With r²SCAN, we obtain for the (010) surface of Cu7HfTa7TcN16 in C2/m a surface formation energy of 1.27 J/m^2.